Computed values

When Ag5Br2F5 [P-1] is calculated with hybrid DFT (HSE06), the largest absolute integrated magnetization in any Ag atomic sphere is 0.37 μ_B and the largest absolute integrated magnetization in any F atomic sphere is 0.15 μ_B.
We ran DFT (r2SCAN) on TiGa2F8 [C2/m] (remark: doubtful) and found that its CBM effective mass is 3.37 m0.
We ran DFT (r2SCAN) on ordered Sr0.5Ca0.5RuSi [P4mm] and found that its interband ε2 averaged over 800–2500 nm is 24.
When KSb4O6I [P6/mmm] is calculated with DFT (r2SCAN), the O 2p orbital occupancy per atom is 5.0, the mean energy of the filled oxygen 2p states measured from the valence band edge is -3.41 eV, the I 5p orbital occupancy per atom is 5.6 and the mean energy of the filled iodine 5p states measured from the valence band edge is -1.31 eV.
We ran DFT (r2SCAN) on the (11-1) surface of V2S3 [P-1] (ending in 3 S over 4 V) and found that its electron work function is 5.04 eV.
We ran a dielectric-dependent hybrid with spin–orbit coupling on the junction between KTaO3 and LaAl0.5In0.5O3 grown on SrTiO3(001) (remark: this method failed a lab check: barrier for electrons) and found that its CBO (LaAl0.5In0.5O3 − KTaO3) is 2.595 eV.
We ran DFT (r2SCAN) on CuGa3O5 [P-3m1] and found that its magnetization M is 0.00 μB/atom.
We ran r²SCAN+rVV10 on HgSnAs2 [I-42d] and found that its average volume of mercury atoms by Bader partitioning is 28.2 Å³, its average volume of tin atoms by Bader partitioning is 25.5 Å³ and its average volume of arsenic atoms by Bader partitioning is 29.4 Å³.
When Mg5Pd [P-62m] is calculated with DFT (r2SCAN), the a-axis lattice constant is 5.282 Å, the lattice parameter c is 4.826 Å, the volumetric mass density is 3.246 g/cm3 and the mean nearest-neighbor separation is 2.931 Å.
We ran r²SCAN shifted to the HSE06 gap on Ba3Dy2O5Cl2 [I4/mmm] and found that its refractive index n (λ → ∞) is 1.87, its optical permittivity ε_opt is 3.50, its index of refraction n for 589 nm light is 1.90, its optical birefringence (λ → ∞) is 0.005, its birefringence at a wavelength of 589 nm is 0.005 and its Abbe number is 41.
When Gd3Pt5 [P-62m] is calculated with r²SCAN+rVV10, the volumetric mass density is 14.80 g/cm3, the E_hull (compound itself excluded from the hull) is -11 meV per atom, the cohesive energy (E_coh) is 6.62 eV/atom and the total DOS at the Fermi energy is 0.36 per eV per atom.
We ran hybrid DFT (HSE06) on NaAlSbH [R-3m] and found that its calculated Eg is 2.15 eV.
We ran DFT (r2SCAN) on Ni2AuGa [P4/mmm] and found that its interband part of Im ε(ω) at a photon energy of 3 eV is 12 and its interband part of Im ε(ω) at a photon energy of 5 eV is 8.2.
When Sr2La3Nb3O14 [C2] is calculated with hybrid DFT (HSE06), the calculated direct gap Eg^dir is 4.34 eV.
We ran DFT (r2SCAN) on SrAuZn [Pnma] and found that its C11 is 39.4 GPa, its C12 is 42.9 GPa, its C13 is 34.3 GPa, its C22 is 85.9 GPa, its C23 is 57.5 GPa and its C33 is 70.8 GPa.
When orthorhombic TlF3(101) with a trigonal SnSe2(0001) overlayer is calculated with r²SCAN+rVV10, the ideal work of separation (W_sep) is 0.37 J/m^2, the d_min (film–substrate) is 2.80 Å and the dipole potential step across the interface is -1.44 eV.
When AgFeF5 [C2/c] is calculated with r²SCAN+U and HSE06, the optical permittivity ε_opt is 2.95, the ionic dielectric constant ε_ion is 4.38, the n is 1.72, the birefringence is 0.342, the sub-gap reflectivity R is 0.070 and the optical polarizability is 9.32 Å³ per formula unit.
When Li2AuSb [F-43m] is calculated with DFT (r2SCAN), the interband part of Im ε(ω) at a photon energy of 3 eV is 14 and the interband part of Im ε(ω) at a photon energy of 5 eV is 7.4.
When the (10-10) surface of TiNbGe [P-62m] (11.9 Å film) is calculated with r²SCAN+SOC, the average DOS within approximately ±0.2 eV of the Fermi level is 0.758 states/eV per atom.
When CrZrO4 [P2/c] (at 300 K) is calculated with r²SCAN+U, the phonon frequency below which 50% of the heat is carried is 96 1/cm and the phonon frequency below which 90% of the heat is carried is 298 1/cm.
When antiperovskite La3InN [Pm-3m] (+4.5% biaxial strain in the (001) plane, other dimensions held) is calculated with DFT (r2SCAN), the mean nearest-neighbor separation is 2.845 Å, the d_min(La–first shell) is 2.569 Å and the longest La–neighbour distance in the first coordination sphere is 2.685 Å.
We ran DFT (r2SCAN) on Y3MgSc3S8 [R-3m] and found that its Y 4d orbital occupancy per atom is 2.1, its Sc 3d orbital occupancy per atom is 1.8, its S 3p orbital occupancy per atom is 4.8 and its normalized first moment of the occupied S 3p projected density of states about EF is -4.93 eV.
When Y6AsP2Se3 [C2/m] is calculated with DFT (r2SCAN), the worst-axis ρ0λ is 29.0 ×10⁻¹⁶ Ω m².
When Co3Ga [Immm] is calculated with DFT (r2SCAN), the magnetic moment on the gallium atom is -0.04 μ_B.
When Ba3Ag2 [I4/mmm] is calculated with r²SCAN+rVV10, the interband part of Im ε(ω) at a photon energy of 3 eV is 7.9 and the interband part of Im ε(ω) at a photon energy of 5 eV is 3.7.
When Ni5GaAs2 [Immm] is calculated with DFT (r2SCAN), the absorption cross section per unit volume of a small sphere in water from 400 to 700 nm is 21 μm²/μm³ and the absorption cross section per unit volume of a small sphere in water from 700 to 1350 nm is 4.5 μm²/μm³.
When a (0001) slab of LaPdPt3B [P6/mmm] is calculated with RPA, on RPBE's structures, the CO adsorption energy E_ads calculated within the random-phase approximation (RPA) is -1.19 eV.
When melt-quenched amorphous Ga0.43Sn0.4Zn0.17O1.61 is calculated with r²SCAN+rVV10 (remark: a learned potential made the glass), the average Born effective charge of Ga is 3.03 e, the average Born effective charge of O is -2.03 e, the average Born effective charge of Sn is 4.02 e and the average Born effective charge of Zn is 2.22 e.
We ran r²SCAN with spin–orbit coupling on electrons as charge carriers in Sr4LaO(BO3)3 [Cm] and found that its Seebeck coefficient at 900 K and a carrier concentration of 1e+18 cm⁻³ is -579 μV K⁻¹, its Seebeck coefficient at 900 K and a carrier concentration of 1e+19 cm⁻³ is -382 μV K⁻¹, its Seebeck coefficient at 900 K and a carrier concentration of 1e+20 cm⁻³ is -196 μV K⁻¹ and its Seebeck coefficient at 900 K and a carrier concentration of 1e+21 cm⁻³ is -55 μV K⁻¹.
We ran DFT (r2SCAN) on Zn6VO4(PO4)3 [P1] and found that its energy above the convex hull is 5 meV per atom, its cohesive energy (E_coh) is 4.79 eV/atom and its volumetric mass density is 3.91 g/cm3.
When rubidium zinc phosphate [P2_1] is calculated with DFT (r2SCAN), the maximum squared thickness-shear coupling factor is 1.8 %, the highest transverse thin-film piezoelectric coefficient e31,f is 0.30 C m⁻² and the maximum energy harvesting figure of merit is 1.5 GPa.
When BeS [P42/mnm] (at 600 K) is calculated with DFT (r2SCAN), the single-grain lattice thermal conductivity κl (a axis, 100 nm grain) is 14 W/m-K, the κL along b in a single 100 nm grain is 14 W/m-K and the lattice thermal conductivity along the c axis within a single 100 nm grain is 24 W/m-K.